Computed values

| formula | symmetry | system | functional | remark | result |
|---|---|---|---|---|---|
| Sc3InGa2 | P4/mmm, tetragonal | - | r²SCAN | - | theoretical band gap E_g 0.00 eV |
| Ag2CdGeTeSe3 | Cm, monoclinic | p-type carriers | r2SCAN with spin–orbit coupling | The undoped crystal's own electrons and holes change the coefficient by 10 μV/K or more up to 10¹⁸ per cm³ at 300 K, up to 10¹⁹ at 600 K and up to 10²⁰ at 900 K, and the second set's often at heavier doping and lower temperature too. Those values, of which some even have their sign reversed, hang on the gap, and on giving electrons and holes the same relaxation time. r2SCAN usually makes a gap too narrow. HSE06 gives these bands a gap of 0.65 eV | maximum S²σ/τ at 300 K for abs(S) ≥ 100 μV/K 12 ×10¹⁰ W/(m K² s) |
| Cs2SiTeS2 | C2/m, monoclinic | - | r2SCAN+rVV10 | - | VB1–VB2 splitting 0.03 eV |
| (1 1 0) TiTaMoRh surface | F-43m, cubic | 4.4 Å thick film | HSEsol+SOC | - | density of states within about 0.2 eV of the Fermi energy 0.496 states/eV per atom |
| Ca5Ga2N4 | Cmce, orthorhombic | - | r²SCAN | - | theoretical band gap E_g 0.00 eV |
| Ca3Si4 | P63/m | (0001) surface | r²SCAN | - | surface ionization potential (IP) 3.32 eV |
| SnPtS2Te2 | P2/m, monoclinic | ε_biax = +2.4% in the (001) plane | rev-vdW-DF2 | - | mean atomic volume 25.8 Å3/atom |
| NbPdBi | I4/mmm, tetragonal | - | r²SCAN | - | modulus of the palladium nuclear quadrupole coupling e²Qq/h 10.7 MHz; frequency of the uppermost Pd NQR line 3.22 MHz; zz component of the Bi electric-field-gradient tensor in its principal axis system -27.7 ×10²¹ V/m²; η of the EFG at Bi 0.00; modulus of the bismuth nuclear quadrupole coupling e²Qq/h 283 MHz; frequency of the uppermost Bi NQR line 47.1 MHz |
| HgCd3Se4 | Pmn21, orthorhombic | Li_Cd defect, 2a site at x = 0, y = 0.83, z = 0.5, growth conditions giving the lowest defect formation energy | r2SCAN+rVV10 with HSE06 band edges | - | midgap formation energy 0.39 eV |
| C6H4BClF3NO2 | C2/c, monoclinic | - | HSE06+D3 | - | theoretical direct band gap 5.122 eV; hole conductivity effective mass (directional harmonic mean) 6.782 m₀ |
| Cu2NiSiS4 | Fmm2 | - | r²SCAN | - | mean energy of the filled sulfur 3p states measured from the Fermi level -4.48 eV |
| P (phosphorus) | Pa-3, cubic | under an applied pressure of 1.5 GPa | rev-vdW-DF2 | doubtful | density of states within about 0.4 eV of the Fermi energy 0.395 states/eV per atom |
| AgAuInAlS2Se2 | C2, monoclinic | - | GGA-PBEsol | doubtful | hole conductivity effective mass (directional harmonic mean) 0.875 m₀ |
| CaAg2Sn | Fm-3m, cubic | - | LDA | doubtful: it includes the strain energy of another functional's geometry | formation energy from the elements -0.38 eV atom⁻¹ |
| La2Co2GaC | Immm, orthorhombic | - | r²SCAN | - | zz component of the La electric-field-gradient tensor in its principal axis system 12.4 ×10²¹ V/m²; η of the EFG at La 0.36; modulus of the lanthanum nuclear quadrupole coupling e²Qq/h 61.6 MHz; frequency of the uppermost La NQR line 13.0 MHz; zz component of the Co electric-field-gradient tensor in its principal axis system -3.73 ×10²¹ V/m²; η of the EFG at Co 0.93 |
| tetragonal ZnSiAs2(110)/tetragonal AgGaS2(110), fit 2 | - | - | r2SCAN+rVV10 | this method missed its lab check | valence-band edge of the film above that of the substrate 0.70 eV; conduction-band edge of the film above that of the substrate 0.45 eV |
| Zr4CrZn3 | P4/mmm, tetragonal | - | r²SCAN | metallic, and in good metals electrons carry most of the heat | K/μ 2.25; longitudinal elastic wave velocity (v_l) 4.97 km/s; transverse sound velocity 2.62 km/s; mean sound speed 2.93 km/s; θ_Debye 331 K; κ_min 0.82 W/(m·K) |
| Ca3GaAlSn2 | Imm2, orthorhombic | - | r²SCAN | - | zz component of the Ga electric-field-gradient tensor in its principal axis system -4.54 ×10²¹ V/m²; η of the EFG at Ga 0.01; modulus of the gallium nuclear quadrupole coupling e²Qq/h 18.8 MHz; frequency of the uppermost Ga NQR line 9.39 MHz; zz component of the Al electric-field-gradient tensor in its principal axis system -1.49 ×10²¹ V/m²; η of the EFG at Al 0.42 |
| Sr3CaLa2Te6 | C2/m, monoclinic | - | r2SCAN+rVV10 | - | N(E_F) including spin-orbit coupling 0.43 per eV per atom |
| Fe5Co4 | I4/mmm, tetragonal | - | r²SCAN | - | D(E_F) 0.43 per eV per atom |
| SrGaF6 | R-3m, rhombohedral | - | r²SCAN | - | D(E_F) 0.56 per eV per atom |
| Ag2Zn2TeO6 | C2/m, monoclinic | - | r²SCAN | - | r2SCAN band gap without spin-orbit coupling 1.11 eV |
| Ba2AgZn2 | C2/m, monoclinic | - | r²SCAN | metallic, and in good metals electrons carry most of the heat | K/μ 3.45; longitudinal elastic wave velocity (v_l) 2.57 km/s; transverse sound velocity 1.18 km/s; mean sound speed 1.32 km/s; θ_Debye 125 K; κ_min 0.27 W/(m·K) |
| Zn2GaCr3Te8 | R-3m, rhombohedral | at a temperature of 600 K | r2SCAN+rVV10 | - | lattice thermal conductivity 2.6 W/(m·K); lattice thermal conductivity κ_l in the absence of isotopic disorder 2.6 W/(m·K); lattice contribution to the thermal conductivity with 100 nm grains 1.5 W/(m·K); lattice contribution to the thermal diffusivity 1.7 mm²/s; volumetric specific heat at constant volume 1.55 MJ/(m³ K); anharmonic linewidth/frequency (heat-capacity-weighted, %) 2.9 |